First-principles data

[r2SCAN] Cr4AuGaC2 (P-6m2), (11-20) surface, 7.1 Å film (remark: doubtful): electronic density of states near the Fermi level (within about 0.2 eV) = 0.472 states/eV per atom, spin polarisation near the Fermi level = 53.80 %, maximum atom-resolved spin moment = 2.832 μ_B
[r2SCAN+rVV10] Cs2Rb3InI6 (#12): average partial charge on cesium by Bader partitioning = 0.81 e, average partial charge on rubidium by Bader partitioning = 0.82 e, average partial charge on indium by Bader partitioning = 0.65 e, average partial charge on iodine by Bader partitioning = -0.79 e
[r2SCAN] MgIn2Te2Se2 (#5) (remark: signs depend on the cell's orientation): second-order nonlinear coefficient d16 = -56.6 pm/V, second-order nonlinear coefficient d23 = 39.2 pm/V, second-order nonlinear coefficient d14 = -5.19 pm/V, second-order nonlinear coefficient d22 = -1.45 pm/V
[r2SCAN] PaNiRh2 (#123): imaginary dielectric function ε_2 (interband only) at 3 eV = 25, imaginary dielectric function ε_2 (interband only) at 5 eV = 19
[r2SCAN+SOC] Y2PdAg (#123), (110) biaxial strain, ε = +1%: electronic density of states near the Fermi level (within about 0.2 eV) = 0.723 states/eV per atom, elastic strain energy = 1.511 meV per atom, average in-plane normal stress (+ tensile, − compressive) = 1.114 GPa
[r2SCAN with HSE06 band edges] SrAu2O4 (I41/a), Co on Sr's site: emission FWHM at room temperature for electron capture in charge state +1 = 0.30 eV
[r2SCAN] FeCo (#74): enthalpy of formation = -0.17 eV atom⁻¹
[PBEsol] Hf2Ga2Al (#43), (100)-oriented surface, 7.0 Å thick layer: E_vac − E_F = 4.09 eV
[PET-OMat-S (machine-learned potential)] Li2MgThTe4 (#10) (remark: without LO-TO splitting): highest optical phonon frequency at Γ = 230 1/cm
[r2SCAN+U+rVV10] Tl5MnBr8 (C2): zz component of the Mn electric-field-gradient tensor in its principal axis system = -3.95 ×10²¹ V/m², Mn-site field-gradient asymmetry parameter = 0.55, Mn quadrupolar coupling magnitude = 31.5 MHz, highest-frequency Mn NQR line = 8.98 MHz
[r2SCAN+rVV10] BiGeSe3 (#148), (0001)-oriented surface: surface energy γ = 0.14 J/m^2
[r2SCAN] BaSrSn2 (Cmcm): C44 = 18.7 GPa, C55 = 30.0 GPa, C66 = 21.9 GPa
[r2SCAN shifted to the HSE06 gap] CaSi (calcium monosilicide) (#19): n_a(589 nm) = 3.92, refractive index at 589 nm for light polarized along b = 4.32, index of refraction along c at a wavelength of 589 nm = 4.58
[r2SCAN+rVV10] Rb2PdCl3F (Amm2): enthalpy of formation = -1.85 eV atom⁻¹
[PBEsol] Hf2N (dihafnium nitride) (#164): resistivity–mean free path product in the basal plane = 11.11 10⁻¹⁶ Ω m², ρλ along the c-axis = 8.932 10⁻¹⁶ Ω m²
[HSE06] LaAuO3 (Pnma): calculated smallest direct band-gap energy E_g,dir = 2.79 eV, volumetric mass density = 8.56 g/cm3, E_hull (compound itself excluded from the hull) = 103 meV per atom
[r2SCAN+rVV10 with HSE06 band edges] zinc-blende InP (F-43m), interstitial Pd, in the growth that favours it most (remark: further charges may be stable): midgap formation energy = 1.63 eV
[r2SCAN+rVV10] C4H10I3NZr (#2): E_above_hull = 94 meV per atom, E_coh per atom = 4.04 eV atom⁻¹, volumetric mass density = 3.26 g/cm3, DFT+SOC formation energy = -0.388 eV atom⁻¹
[r2SCAN] AgZn2In (Cm): unscreened Drude plasma energy = 8.51 eV, smallest principal value of unscreened ħω_p = 6.74 eV, lowest bulk plasmon energy = 10.56 eV, localized surface plasmon resonance quality factor −ε_1/ε_2 at 633 nm = 0.97, solar-weighted absorptance of an optically thick sample = 19 %, light transmittance τ_v of a 10 nm layer = 16 %
[r2SCAN with HSE06 band edges] Mg4Sb2O9 (P-3c1), F on O's site, site 12g at 0.03 0.35 0.91: zero-phonon line for hole capture in charge state 0 = 3.84 eV, E_rel (h⁺ capture at q = 0) = 1.64 eV, average phonon energy for hole capture in charge state 0 = 54 meV, Huang–Rhys factor (lower bound) for hole capture in the 0 charge state = 30.6, classical barrier height E_b for nonradiative h⁺ capture at q = 0 = 0.73 eV, luminescence peak if a centre of charge 0 captures a hole radiatively = 2.19 eV
[r2SCAN+U] SrWF6 (#148): average spin moment per W atom including induced moments = 2 μ_B
[r2SCAN] Sr6V9O2S22 (P-1): enthalpy of formation = -1.64 eV atom⁻¹
[r2SCAN] AgO (argentic oxide) (#13), (110)-oriented surface: surface energy γ = 0.57 J/m^2
[r2SCAN+rVV10] amorphous SiZrOxNy (Si:Zr = 88:12, O:N = 54:46) (remark: a learned potential made the glass; this method failed its lab check; its conductivities tend to be low): Allen-Feldman thermal conductivity at 100 K = 0.435 W/(m K), Allen-Feldman thermal conductivity at 150 K = 0.657 W/(m K), Allen-Feldman thermal conductivity at 200 K = 0.822 W/(m K), Allen-Feldman thermal conductivity at 250 K = 0.947 W/(m K), Allen-Feldman thermal conductivity at 400 K = 1.17 W/(m K), Allen-Feldman thermal conductivity at 500 K = 1.25 W/(m K)